Calculated properties

B4N3As (space group Cm) / DFT-r2SCAN / unit cell volume (16 atoms) 123.3 Å³ / volume per atom 7.705 Å³
CsLu3Zr2N6 (space group P-3m1) / DFT-r2SCAN / volume of the unit cell 173.6 Å³ / number of formula units Z 1
Dy4Si3S12 (space group P2_1/c) / DFT-r2SCAN / unit cell volume 1743 Å³ / number of formula units Z 4
NiAs-type vanadium monosulfide / DFT-PBEsol / conventional cell volume 51.02 Å³ / number of atoms in the cell 4 / volume per atom 12.76 Å³
CuCoF4 (space group Immm) / CHGNet 0.3.0 (machine-learned potential) / unit cell volume (Z = 2) 141.3 Å³
ordered YSc0.5In0.5N2 (space group Cmmm) / PET-OMat-S (machine-learned potential) / conventional cell volume (16 atoms) 217.7 Å³
wurtzite indium arsenide (space group P6_3mc) / r2SCAN+D3(BJ) / unit cell volume 112.3 Å³ / number of atoms in the cell 4 / volume per atom 28.09 Å³
Rb2NbBr6 (space group Fm-3m) / DFT-PBEsol / unit cell volume (Z = 4) 1137 Å³